Within DD-RSH-CAM with spin-orbit coupling, Ga2TeSe2 (space group I4_1md) is found to have a calculated Eg^dir − Eg (DD-RSH-CAM) of 0.11 eV.